We ran r2SCAN meta-GGA on alpha-quartz germanium dioxide and found that its Ge-site V<sub>zz</sub> is -1.68 ×10²¹ V/m², its electric field gradient asymmetry η at the germanium nucleus is 0.59, its modulus of the germanium nuclear quadrupole coupling e²Qq/h is 7.97 MHz, its max. NQR freq. (Ge) is 1.29 MHz, its O-site V<sub>zz</sub> is 12.4 ×10²¹ V/m² and its electric field gradient asymmetry η at the oxygen nucleus is 0.58.

When Fr<sub>2</sub>RbTlCl<sub>6</sub> in Fm-3m is calculated with r2SCAN+rVV10, the Fr-site V<sub>zz</sub> is 0.00 ×10²¹ V/m², the Rb-site V<sub>zz</sub> is 0.00 ×10²¹ V/m², the Tl-site V<sub>zz</sub> is 0.00 ×10²¹ V/m², the Cl-site V<sub>zz</sub> is 11.8 ×10²¹ V/m², the electric field gradient asymmetry η at the chlorine nucleus is 0.00 and the modulus of the chlorine nuclear quadrupole coupling e²Qq/h is 23.3 MHz.

We ran r2SCAN meta-GGA on TiCrPd<sub>14</sub> in P4/mmm and found that its Ti-site V<sub>zz</sub> is -1.17 ×10²¹ V/m², its electric field gradient asymmetry η at the titanium nucleus is 0.00, its modulus of the titanium nuclear quadrupole coupling e²Qq/h is 7.00 MHz, its max. NQR freq. (Ti) is 1.50 MHz, its Cr-site V<sub>zz</sub> is 1.40 ×10²¹ V/m² and its electric field gradient asymmetry η at the chromium nucleus is 0.00.

When HfCo<sub>2</sub>Zn in P4/mmm is calculated with r2SCAN meta-GGA, the Hf-site V<sub>zz</sub> is 4.61 ×10²¹ V/m², the electric field gradient asymmetry η at the hafnium nucleus is 0.00, the modulus of the hafnium nuclear quadrupole coupling e²Qq/h is 376 MHz, the max. NQR freq. (Hf) is 80.5 MHz, the Co-site V<sub>zz</sub> is -2.67 ×10²¹ V/m² and the electric field gradient asymmetry η at the cobalt nucleus is 0.31.

When Sc<sub>2</sub>VRu<sub>5</sub>B<sub>2</sub> in P4/mbm is calculated with r2SCAN meta-GGA, the Sc-site V<sub>zz</sub> is 2.64 ×10²¹ V/m², the electric field gradient asymmetry η at the scandium nucleus is 0.77, the modulus of the scandium nuclear quadrupole coupling e²Qq/h is 14.0 MHz, the max. NQR freq. (Sc) is 2.82 MHz, the V-site V<sub>zz</sub> is -1.74 ×10²¹ V/m² and the electric field gradient asymmetry η at the vanadium nucleus is 0.00.

We ran r2SCAN meta-GGA on CaNi<sub>2</sub>Sb in R-3m and found that its Ca-site V<sub>zz</sub> is -3.14 ×10²¹ V/m², its electric field gradient asymmetry η at the calcium nucleus is 0.00, its modulus of the calcium nuclear quadrupole coupling e²Qq/h is 3.10 MHz, its max. NQR freq. (Ca) is 0.664 MHz, its Ni-site V<sub>zz</sub> is 2.84 ×10²¹ V/m² and its electric field gradient asymmetry η at the nickel nucleus is 0.00.

We ran r2SCAN meta-GGA on Ca2AgSn in P4/mmm and found that its Ca-site V<sub>zz</sub> is -1.16 ×10²¹ V/m², its electric field gradient asymmetry η at the calcium nucleus is 0.35, its modulus of the calcium nuclear quadrupole coupling e²Qq/h is 1.14 MHz, its max. NQR freq. (Ca) is 0.241 MHz, its Ag-site V<sub>zz</sub> is -4.06 ×10²¹ V/m² and its electric field gradient asymmetry η at the silver nucleus is 0.00.

We ran r2SCAN meta-GGA on Ca<sub>2</sub>CoZnC in P4/mmm and found that its C-site V<sub>zz</sub> is -4.37 ×10²¹ V/m² and its electric field gradient asymmetry η at the carbon nucleus is 0.01.

We ran r2SCAN+rVV10 on Na<sub>5</sub>AuSb<sub>2</sub> in R-3m and found that its Sb-site V<sub>zz</sub> is 12.9 ×10²¹ V/m², its electric field gradient asymmetry η at the antimony nucleus is 0.00, its modulus of the antimony nuclear quadrupole coupling e²Qq/h is 169 MHz and its max. NQR freq. (Sb) is 50.7 MHz.

We ran r2SCAN meta-GGA on Na<sub>2</sub>CaHfH<sub>8</sub> in I-4 and found that its Ca-site V<sub>zz</sub> is -0.42 ×10²¹ V/m², its electric field gradient asymmetry η at the calcium nucleus is 0.00, its modulus of the calcium nuclear quadrupole coupling e²Qq/h is 0.418 MHz, its max. NQR freq. (Ca) is 0.090 MHz, its Hf-site V<sub>zz</sub> is -19.0 ×10²¹ V/m² and its electric field gradient asymmetry η at the hafnium nucleus is 0.00.

We ran r2SCAN meta-GGA on K<sub>2</sub>SiH<sub>5</sub>F in I4mm and found that its F-site V<sub>zz</sub> is 8.42 ×10²¹ V/m² and its electric field gradient asymmetry η at the fluorine nucleus is 0.00.

When Hf<sub>4</sub>GeN<sub>2</sub> in Cmcm is calculated with r2SCAN meta-GGA, the Ge-site V<sub>zz</sub> is -6.48 ×10²¹ V/m², the electric field gradient asymmetry η at the germanium nucleus is 0.67, the modulus of the germanium nuclear quadrupole coupling e²Qq/h is 30.7 MHz, the max. NQR freq. (Ge) is 4.93 MHz, the N-site V<sub>zz</sub> is -1.72 ×10²¹ V/m² and the electric field gradient asymmetry η at the nitrogen nucleus is 0.80.